Calculated properties

PET-OMat-S (machine-learned potential) predicts that GaAl₂AsSb₂ (P3m1, trigonal) has a volume of the conventional unit cell (Z = 1) of 167.0 Å³.
r2SCAN predicts that Sn₂GeO₆ (P2₁/c, monoclinic) has a volume of the conventional unit cell of 200.0 Å³ and a number of atoms in the cell of 18.
TM gives A15 Mo3Sn (Pm-3n) a unit-cell volume of 131.6 Å³, a number of formula units Z of 2 and a volume per atom of 16.45 Å³.
r2SCAN predicts that Hf(SO₄)₂ (hafnium disulfate) (Pnma, orthorhombic) has a unit-cell volume (44 atoms) of 510.8 Å³ and a volume per atom of 11.61 Å³.
MACE-MPA-0+D3(BJ) (machine-learned potential) gives Sr2ZrGeO6 (Pmm2) a volume of the conventional unit cell (10 atoms) of 130.8 Å³.
PBE predicts that InGa₂As₃ (Imm2, orthorhombic) has a unit cell volume of 310.5 Å³ and a number of formula units Z of 2.
PBE+U predicts that GdCoGe (Pnma) has a unit-cell volume (Z = 4) of 215.8 Å³.
r2SCAN predicts that Mg₄ScNb₃N₈ (R3̄m, rhombohedral) has a unit cell volume (hexagonal axes, 48 atoms) of 505.9 Å³ and a volume per atom of 10.54 Å³.
PBEsol predicts that La₂O₂S (lanthanum oxysulphide) (I4/mmm, tetragonal) has a volume of the conventional unit cell of 190.2 Å³, a number of formula units Z of 2 and a volume per atom of 19.02 Å³.
r2SCAN+rVV10 gives C₂₄H₂₀N₂O₁₀ (P1, triclinic) a unit cell volume (56 atoms) of 529.8 Å³.
HSE06 gives K₄IrS₄ (C2/m, monoclinic) (remark: not the ground state) a volume of the conventional unit cell (Z = 2) of 527.4 Å³.
r2SCAN gives ScSi₂ (scandium disilicide) (Cmcm, orthorhombic) a unit cell volume (12 atoms) of 201.9 Å³.